ZrIr (Pm-3m) / rev-vdW-DF2 / net magnetic moment 0.00 μB/formula unit